Simulation summary

tetragonal ordered InSb0.5As0.5 (P-4m2, #115); r2SCAN (remark: doubtful: it includes the strain energy of another functional's geometry); energy relative to the composition-weighted average of InAs and InSb in their F-43m forms 24.81 meV per atom